{"compound": "beta-potassium hexafluoroaluminate", "method": "HSEsol", "volume of the unit cell [Å³]": 1489, "number of formula units Z": 10}
{"compound": "lithium ferrophosphate", "space_group": "Pnma", "method": "PET-OMat-S (machine-learned potential)", "remark": "not the ground state", "volume of the unit cell [Å³]": 301.5, "number of formula units Z": 4, "volume per atom [Å³]": 10.77}